Simulation summary

Calculations on amorphous Al77Ti14Hf9 oxide with r2SCAN+rVV10 (remark: a learned potential made the glass) yield a density (d) of 4.085 g/cm^3, a Young's modulus of 163.848 GPa, an average number of nearest neighbors per cation of 4.949, a mean bond length of 1.868 Å and a formation energy per atom of -3.288 eV per atom.